DFT results

formula	space group	functional	L* value	colour parameter a*	yellowness (b*)	C*<sub>ab</sub>
Zn4Ga2Al3	P3m1	r²SCAN	97	0.00	0.00	0.00